DFT results

PBEsol+DMFT gives Ti2Ni3 (I4/mmm) an electronic specific heat coefficient C$_{el}$/T of 9.315 mJ/(mol K²). r2SCAN meta-GGA gives BaYCuSi$_3$ (Fmmm) a hull distance of 108 meV/atom, a cohesive energy of the solid of 4.55 eV per atom, an electronic DOS g(E$_F$) of 0.46 per eV per atom, a γ$_{band}$ of 6.42 mJ/(mol K²) and a crystallographic density D$_x$ of 4.74 g/cm^3. r2SCAN meta-GGA gives BaAl(PO$_4$)$_2$ (P$\bar{3}$m1) a hull distance of 71 meV/atom, a cohesive energy of the solid of 5.67 eV per atom, an electronic DOS g(E$_F$) of 0.36 per eV per atom, a γ$_{band}$ of 10.1 mJ/(mol K²) and a crystallographic density D$_x$ of 3.62 g/cm^3. r2SCAN+rVV10 gives a-B$_{0.708}$N$_{0.292}$:H (28 at.% H, ρ = 2.017 g/cm³) (remark: a learned potential made the glass) a vibrational entropy at 300 K of 0.711 k_B per atom and a zero-point vibrational energy (ZPVE) of 180 meV/atom. r2SCAN meta-GGA gives Li$_2$PtAu$_5$ (I4/mmm) a hull distance of 1 meV/atom, a cohesive energy of the solid of 3.63 eV per atom, an electronic DOS g(E$_F$) of 0.22 per eV per atom, a γ$_{band}$ of 4.24 mJ/(mol K²), a crystallographic density D$_x$ of 15.58 g/cm^3 and a formation energy per atom including spin-orbit coupling of -0.387 eV per atom. PBEsol+DMFT gives Hf3Zr2VN6 (P3m1) (+1% biaxial strain in the (0001) plane) an electronic specific heat coefficient C$_{el}$/T of 32.28 mJ/(mol K²). r2SCAN meta-GGA gives Sr$_2$Ir$_2$Al$_3$ (C2/m) a hull distance of 21 meV/atom, a cohesive energy of the solid of 4.78 eV per atom, an electronic DOS g(E$_F$) of 0.51 per eV per atom, a γ$_{band}$ of 8.40 mJ/(mol K²), a crystallographic density D$_x$ of 6.97 g/cm^3 and a formation energy per atom including spin-orbit coupling of -0.676 eV per atom. r2SCAN meta-GGA predicts that FePt$_4$CuGa$_2$ (P4/mmm) has a hull distance of 49 meV/atom, a cohesive energy of the solid of 5.09 eV per atom, an electronic DOS g(E$_F$) of 0.36 per eV per atom, a γ$_{band}$ of 6.72 mJ/(mol K²), a crystallographic density D$_x$ of 15.19 g/cm^3 and a formation energy per atom including spin-orbit coupling of -0.445 eV per atom. r2SCAN meta-GGA predicts that 3R-silver aluminate (AgAlO2) (under an applied pressure of 6 GPa) has a min. optical phonon freq. at Γ (imag. as negative) of 92.43 cm⁻¹, a basal-plane linear expansion coefficient α$_⊥$ at 300 K of 7.106 ×10⁻⁶ K⁻¹, a heat capacity at constant pressure (300 K) of 71.48 J/(mol K) and an entropy S at T = 298.15 K of 66.72 J/(mol K). r2SCAN meta-GGA predicts that YMgZn2 (P63/mmc) has a hull distance of 11 meV/atom, a cohesive energy of the solid of 2.54 eV per atom, an electronic DOS g(E$_F$) of 0.27 per eV per atom, a γ$_{band}$ of 2.56 mJ/(mol K²) and a crystallographic density D$_x$ of 5.05 g/cm^3. PBEsol+DMFT gives Co$_3$Ga$_2$SnGe (C2/c) an electronic specific heat coefficient C$_{el}$/T of 20.902 mJ/(mol K²). Experiment gives Rh (Fm-3m) a standard entropy of 31.5 J/(mol K) (298 K). DFT-LDA predicts that hcp rhodium (Rh) (P6$_3$/mmc) has an entropy S at T = 298.15 K of 31.57 J/(mol K). PBEsol+DMFT gives Ca2Mn2P2N (C2/m) an electronic specific heat coefficient C$_{el}$/T of 13.027 mJ/(mol K²). r2SCAN meta-GGA predicts that Ta$_2$WB$_2$ (P4/mbm) has a hull distance of 0.0 meV/atom, a cohesive energy of the solid of 7.98 eV per atom, an electronic DOS g(E$_F$) of 0.19 per eV per atom, a γ$_{band}$ of 2.20 mJ/(mol K²), a crystallographic density D$_x$ of 15.49 g/cm^3 and a formation energy per atom including spin-orbit coupling of -0.737 eV per atom. r2SCAN meta-GGA predicts that Nb5VPt2 (P-4m2) has a hull distance of 15 meV/atom, a cohesive energy of the solid of 6.47 eV per atom, an electronic DOS g(E$_F$) of 1.03 per eV per atom, a γ$_{band}$ of 19.44 mJ/(mol K²), a crystallographic density D$_x$ of 11.18 g/cm^3 and a formation energy per atom including spin-orbit coupling of -0.457 eV per atom. r2SCAN meta-GGA predicts that BaLaAl (Cmcm) has a hull distance of 76 meV/atom, a cohesive energy of the solid of 3.42 eV per atom, an electronic DOS g(E$_F$) of 0.81 per eV per atom, a γ$_{band}$ of 5.73 mJ/(mol K²) and a crystallographic density D$_x$ of 3.99 g/cm^3. r2SCAN+rVV10, harmonic predicts that Mg$_6$Be$_{24}$Se$_{25}$S$_5$ (Pm) has a highest phonon frequency calculated with r2SCAN of 628 cm⁻¹, a r2SCAN vibrational entropy at 298 K of 1344 J/(mol K), a r2SCAN most negative phonon frequency (0 if no imaginary modes) of 0 cm⁻¹, a mean vibration frequency of magnesium atoms with the r²SCAN meta-GGA of 233 cm⁻¹ and a force constant averaged over Mg atoms (DFT, r2SCAN with dispersion) of 86 N/m. r2SCAN meta-GGA gives ordered RhGa$_{0.5}$Al$_{0.5}$ (Pmma) a hull distance of 0.0 meV/atom, a cohesive energy of the solid of 5.27 eV per atom, an electronic DOS g(E$_F$) of 0.27 per eV per atom, a γ$_{band}$ of 1.24 mJ/(mol K²) and a crystallographic density D$_x$ of 9.40 g/cm^3. r2SCAN+rVV10 gives Ba$_8$PtO$_2$ (C2/m) a hull distance of 27 meV/atom, a cohesive energy of the solid of 3.89 eV per atom, an electronic DOS g(E$_F$) of 0.61 per eV per atom, a γ$_{band}$ of 15.8 mJ/(mol K²), a crystallographic density D$_x$ of 4.08 g/cm^3 and a formation energy per atom including spin-orbit coupling of -1.186 eV per atom. PBEsol+DMFT gives the (100) surface of La2Cu2O5 (Pbam) (8.1 Å film) an electronic specific heat coefficient C$_{el}$/T of 6.300 mJ/(mol K²). r2SCAN meta-GGA predicts that Sc6Ru5Cu (Immm) has a hull distance of 0.0 meV/atom, a cohesive energy of the solid of 5.53 eV per atom, an electronic DOS g(E$_F$) of 0.55 per eV per atom, a γ$_{band}$ of 15.5 mJ/(mol K²) and a crystallographic density D$_x$ of 7.10 g/cm^3. r2SCAN+U gives BaMnB$_2$O$_5$ (P2$_1$/c) an isochoric molar heat capacity at 50 K of 29.7 J/(mol K), an isochoric molar heat capacity at 100 K of 72.0 J/(mol K), an isochoric molar heat capacity at 200 K of 118.8 J/(mol K), an isochoric molar heat capacity at 298 K of 146.7 J/(mol K), an isochoric molar heat capacity at 600 K of 190.8 J/(mol K) and an isochoric molar heat capacity at 1000 K of 209.7 J/(mol K). DFT (PBEsol) predicts that ordered Al$_{0.75}$In$_{0.25}$P (Cm) has an average linear thermal expansion coefficient at 300 K of 2.638 ×10⁻⁶ K⁻¹, a Grüneisen coefficient at a temperature of 300 K of 0.394, a heat capacity at constant pressure (300 K) of 42.40 J/(mol K) and an entropy S at T = 298.15 K of 48.54 J/(mol K). r2SCAN meta-GGA predicts that amorphous iron-cobalt-phosphorus alloy (52 at.% Fe, 23 at.% Co and 25 at.% P) (remark: a learned potential made the glass) has a vibrational entropy at 300 K of 3.32 k_B per atom and a zero-point vibrational energy (ZPVE) of 41.5 meV/atom.